Computed values

- L12 Fe3Pt in Pm-3m: MEAM (force field) relative energy E_rel (reference: P2/m structure) -46.14 meV/atom